First-principles data

Within r2SCAN+rVV10, Rb2WS4 (Pnma) is found to have a vibrational free energy at 50 K of 31 meV atom⁻¹, a vibrational free energy at 100 K of 24 meV atom⁻¹, a vibrational free energy at 200 K of -2 meV atom⁻¹, a vibrational free energy at 298 K of -38 meV atom⁻¹, a vibrational free energy at 600 K of -190 meV atom⁻¹ and a vibrational free energy at 1000 K of -452 meV atom⁻¹.